Computed values

| formula | space group | theory | remark | result |
|---|---|---|---|---|
| Cs2 Se3 Te1 Ti2 | No. 1 | DFT-r2SCAN | - | unit-cell volume 303.1 Å³; number of atoms in the cell 8 |
| Mn1 Se2 | No. 205 | PET-OMat-S (machine-learned potential) | not the ground state | unit-cell volume 196.9 Å³; number of formula units Z 4 |